Calculated properties

crystal	symmetry	case	functional	cleavage energy [J/m2]
H3OBr	R3m	sheet, 2 layers	rVV10	0.26
hexagonal TiS$_2$	P6$_3$mc	nanosheet, thickness of 2 layers	r²SCAN+D3(BJ)	0.42
trigonal HfZrVS$_6$	P312	nanosheet, thickness of 2 layers	r²SCAN+D3(BJ)	0.34
As2SSe2	R-3m	sheet, 2 layers	r²SCAN+D3(BJ)	0.35
monoclinic Ge$_2$PtS$_2$Te$_2$	C2/m	nanosheet, thickness of 2 layers	r²SCAN+D3(BJ)	0.40
monoclinic AsSe$_2$	C2/m	nanosheet, thickness of 5 layers	r²SCAN+rVV10	0.35
orthorhombic FeCoPI	Pmm2	nanosheet, thickness of 2 layers	rev-vdW-DF2	0.62
TiP2S6	R3	sheet, 2 layers	HSE06+D3	0.20
monoclinic TiMoSe$_4$	Cm	nanosheet, thickness of 3 layers	r²SCAN+D3(BJ)-ATM	0.35
ZrW2O8	P-3m1	sheet, 1 layer	r²SCAN+D3(BJ)	0.54
orthorhombic SnO	Pca2$_1$	nanosheet, thickness of 2 layers	vdW-DF	0.25
orthorhombic ZrSnSe$_4$	Imm2	nanosheet, thickness of 2 layers	vdW-DF2	0.28